DFT results

r2SCAN meta-GGA run on VW3Mo8 in Immm, No. 71 finished: occupation n_3d per V atom = 3.8, barycentre of the filled part of the V 3d band referenced to the Fermi energy = -1.99 eV, occupation n_5d per W atom = 4.8, barycentre of the filled part of the W 5d band referenced to the Fermi energy = -3.06 eV, occupation n_4d per Mo atom = 5.2, barycentre of the filled part of the Mo 4d band referenced to the Fermi energy = -2.91 eV
r2SCAN+rVV10 run on ordered Hg0.75Cd0.25Te in P-43m, No. 215 finished: principal EFG component Vzz at the Cd site = 0.00 ×10²¹ V/m², principal EFG component Vzz at the Te site = -8.04 ×10²¹ V/m², electric field gradient asymmetry η at the tellurium nucleus = 0.00
r2SCAN meta-GGA run on SrNiNpS3 in Cmcm finished: Ni spin moment magnitude (with SOC) = 0.37 μ_B, Np spin moment magnitude (with SOC) = 3.00 μ_B, net spin magnetic moment including spin–orbit interaction = 2.87 μB per formula unit
r2SCAN with HSE06 band edges run on wurtzite-stannite Cu2CdGeS4, substitutional Mg impurity at the Cu site (Mg_Cu) (remark: further charges may be stable) finished: (+/0) level relative to the valence band maximum = 1.65 eV, (+/0) level's depth below the conduction band minimum = 0.02 eV
r2SCAN+U run on Ba2LuWO6 in R-3m, No. 166 finished: n-type DOS effective mass = 1.5 m_0, conduction band effective density of states Nc at room temperature = 4.7e+19 cm^-3, energy offset of the next same-spin conduction band = 0.00 eV, hole eff. mass = 3.2 m_0, density-of-states mass md* for holes = 6.0 m_0, 300 K effective density of valence-band states NV = 3.7e+20 cm^-3
r2SCAN+rVV10 with HSE06 band edges run on monoclinic MgWO4(110) deposited on cubic ZrO2(110) finished: Ev(MgWO4) - Ev(ZrO2) = -0.741 eV, Ec(MgWO4) - Ec(ZrO2) = -0.922 eV
r2SCAN+rVV10 run on Rh(001)/thortveitite-structured Y2Si2O7(110) finished: interface distance d_int = 2.10 Å
r2SCAN meta-GGA run on La3YO6 in R-3, No. 148 finished: C15 = 4.6 GPa
r2SCAN+rVV10 with HSE06 band edges run on ZnBr2 in I4_1/acd, No. 142, substitutional Se impurity at the Br site (Se_Br), site 32g at 0.01 -0.0 0.88 finished: (+/0) level relative to the valence band maximum = 0.86 eV, (+/0) level's depth below the conduction band minimum = 3.65 eV, (0/-) level relative to the valence band maximum = 2.37 eV, (0/-) level's depth below the conduction band minimum = 2.15 eV
r2SCAN meta-GGA run on Pt3Sn2Sb in Cmcm, No. 63 finished: interband contribution to ε2 at 0.5 eV = 78, interband contribution to ε2 at 0.75 eV = 35, interband contribution to ε2 at 1 eV = 25, interband contribution to ε2 at 1.25 eV = 24, interband contribution to ε2 at 1.5 eV = 21, interband contribution to ε2 at 2 eV = 15
r2SCAN meta-GGA run on La2Rh2GeSi in P4mm finished: volume-normalised absorption cross-section of a small spherical particle in water over 400–700 nm = 14 μm²/μm³, volume-normalised absorption cross-section of a small spherical particle in water over 700–1350 nm = 5.3 μm²/μm³
PET-OMat-S (machine-learned potential) run on WAu5 in P-62m finished: ΔEf = 0.27 eV per atom